## ordered Cd0.5Zn0.5Se (Pmc2_1, #26)
PBEsol results
unit cell volume: 200.8 Å³
number of atoms in the cell: 8

## As2Ba3CaO (P4/mmm, #123)
MACE-MPA-0 (machine-learned potential) results
unit cell volume: 257.3 Å³
number of formula units Z: 1

## ordered W0.5Mo0.5N (P6_3/mmc, #194)
PBEsol results
unit cell volume (8 atoms): 79.52 Å³

## strontium manganese arsenide (SrMn2As2) (P-3m1, #164)
PBE results
remark: not the ground state; doubtful
unit cell volume: 109.4 Å³
number of atoms in the cell: 5